Calculated properties

According to r²SCAN+rVV10, monoclinic V3RbO8 (space group P21/m) has a lattice thermal conductivity along a at 300 K by the Boltzmann equation in r2SCAN of 2.54 W/(m K), a lattice thermal conductivity along b at 300 K by the Boltzmann equation in r2SCAN of 2.18 W/(m K), a lattice thermal conductivity along c at 300 K by the Boltzmann equation in r2SCAN of 1.15 W/(m K), a free path beyond which half of the heat is carried at 300 K by the Boltzmann equation in r2SCAN of 9.1 nm, a mean lattice thermal conductivity with one isotope of each element at 300 K by the Boltzmann equation in r2SCAN of 1.97 W/(m K) and a share of the heat-carrying phonons' scattering that is by four-phonon collisions at 300 K by the Boltzmann equation in r2SCAN of 9.5 %.
According to r2SCAN meta-GGA, chlormanganokalite (MnK4Cl6) (remark: without scattering by spins) has a lattice thermal conductivity along a at 300 K by the Boltzmann equation in r2SCAN of 0.56 W/(m K), a lattice thermal conductivity along b at 300 K by the Boltzmann equation in r2SCAN of 0.56 W/(m K), a lattice thermal conductivity along c at 300 K by the Boltzmann equation in r2SCAN of 0.76 W/(m K), a mean lattice thermal conductivity with one isotope of each element at 300 K by the Boltzmann equation in r2SCAN of 0.63 W/(m K) and a lattice thermal conductivity in its best direction at 300 K by the Boltzmann equation in r2SCAN of 0.76 W/(m K).